Calculated properties

MnFeCo20Pt2 (Amm2) was studied in PBEsol (remark: doubtful: the cells may be in different spin or electronic states, so their differences needn't come from the stated change; another spin order may be lower), where its magnetic moment equals 37.05 μB per formula unit.

Within r2SCAN, rhombohedral Mn₂Sb₃V₃O₁₄ (R3̄m) (remark: another spin order may be lower) is found to have a magnetic moment of 9.99 μB per formula unit.

Within HSE06, PbCu2SiS4 (I-42m) is found to have a magnetic moment of 0.00 μB per formula unit.

Within r²SCAN+rVV10, AgPb2InS4 (P2/m) is found to have a magnetic moment of 0.00 μB per formula unit.